Calculated properties

| compound | symmetry | functional | result |
|---|---|---|---|
| Ra2EuWO6 | Fm-3m | r²SCAN | saturation magnetic polarisation Js 0.51 T; DOS spin polarization at EF 99 % |
| La2Fe12P7 | Pm | r²SCAN | saturation magnetic polarisation Js 0.001 T; DOS spin polarization at EF 6 % |
| LaScGa | P4/nmm | r²SCAN | saturation magnetic polarisation Js 0.14 T; DOS spin polarization at EF 65 % |
| InPu2Br6 | P-31m | r²SCAN+U | saturation magnetic polarisation Js 0.36 T |
| V4WRu5 | P4/mmm | r²SCAN | saturation magnetic polarisation Js 0.20 T; DOS spin polarization at EF 61 % |
| Sc5MnCo6 | Immm | r²SCAN | saturation magnetic polarisation Js 0.37 T; DOS spin polarization at EF 10 % |
| TiCo5Ga2 | I4/mmm | r²SCAN | saturation magnetic polarisation Js 0.85 T; DOS spin polarization at EF -4 % |
| PbCo2(HPO4)(PO4)(OH)·H2O | P21/m | r²SCAN+U | saturation magnetic polarisation Js 0.18 T |